Calculated properties

- triclinic Bi4O11Pb2Y2 in P1: r2SCAN+U cell volume V 337.2 Å³, number of atoms in the cell 19, volume per atom 17.75 Å³
- C16H17NO5S in P-1: r2SCAN+rVV10 cell volume V 778.4 Å³, number of atoms in the cell 80
- CsTl2TaSe4 in I-42m: GAM cell volume V (Z = 2) 616.4 Å³
- tetragonal N2NiPtSr4Zn2 in I4/mmm: AM05 cell volume V 428.0 Å³, number of formula units Z 2
- orthorhombic Ge2IrRu in Pmc21: r2SCAN+rVV10 cell volume V 118.0 Å³, number of atoms in the cell 8
- triclinic As3In4K4P in P1: r2SCAN+D3(BJ) cell volume V 358.9 Å³, number of atoms in the cell 12, volume per atom 29.91 Å³
- monoclinic Ga2SiTe5 in C2/m: r2SCAN+rVV10 cell volume V (Z = 4) 1052 Å³
- CaHg2O3 in C2: r2SCAN cell volume V 2652 Å³, number of formula units Z 26